DFT results

* Sc₂IrPt [P4/mmm, #123]: DFT-r2SCAN imaginary part of the interband dielectric function at 3 eV 5.7, imaginary part of the interband dielectric function at 5 eV 16